Computed values

C₁₉H₂₁NO₃ [#1] / HSE06 / theoretical band gap: 5.0 eV
layered hexagonal MgMoN₂, ε_biax = -4.5% in the (10-10) plane / HSE06 / theoretical band gap: 1.2 eV
Ge₂TeSe [#10] / HSE06 / theoretical band gap: 0.3 eV
C₂H₃AuClN [#11], external pressure of 2 GPa / M08-SO / theoretical band gap: 6.3 eV